{"compound": "Sc₂AlGa", "space_group": "Fm3̄m", "method": "DFT (PBEsol)", "average DOS within approximately ±0.2 eV of the Fermi level [states/eV per atom]": 0.407, "average Fermi velocity [10⁵ m/s]": 3.115}
{"compound": "Pt₃Rh", "space_group": "Pm3̄m", "method": "r2SCAN+SOC", "average DOS within approximately ±0.2 eV of the Fermi level [states/eV per atom]": 1.558}
{"compound": "CaLaSe2", "space_group": "P4/mmm", "system": "+1.5% biaxial strain in the (001) plane", "method": "PBEsol+SOC", "average DOS within approximately ±0.2 eV of the Fermi level [states/eV per atom]": 0.363, "average Fermi velocity [10⁵ m/s]": 6.672, "elastic strain energy [meV atom⁻¹]": 6.100, "average in-plane stress (tensile positive) [GPa]": 2.371}
{"compound": "A15 V3Au", "space_group": "Pm-3n", "system": "+1% uniaxial strain along [110]", "method": "hybrid DFT (HSE06)", "average DOS within approximately ±0.2 eV of the Fermi level [states/eV per atom]": 0.596}
{"compound": "CaC₆", "space_group": "R3̄m", "method": "DFT (PBEsol)", "average DOS within approximately ±0.2 eV of the Fermi level [states/eV per atom]": 0.205}
{"compound": "Zr2HfN3", "space_group": "Immm", "method": "DFT (PBEsol)", "average DOS within approximately ±0.2 eV of the Fermi level [states/eV per atom]": 0.318, "polycrystalline shear modulus in the Voigt-Reuss-Hill approximation [GPa]": 162.7, "modulus of elasticity (Hill average) [GPa]": 407.4, "isotropically averaged Drude plasma energy [eV]": 8.367, "direction-averaged resistivity scaling figure of merit (ρ_0λ) [10⁻¹⁶ Ω m²]": 6.996, "Hill-averaged Poisson ratio": 0.252}
{"compound": "LaAuZn₂Si", "space_group": "Imm2", "system": "ε_[100] = +2.4%, uniaxial", "method": "DFT (PBEsol)", "average DOS within approximately ±0.2 eV of the Fermi level [states/eV per atom]": 0.364, "elastic strain energy [meV atom⁻¹]": 3.429, "uniaxial stress (tension positive) [GPa]": 2.542}
{"compound": "TaPt₂Al₅", "space_group": "I4/mmm", "method": "hybrid DFT (HSE06)", "average DOS within approximately ±0.2 eV of the Fermi level [states/eV per atom]": 0.283}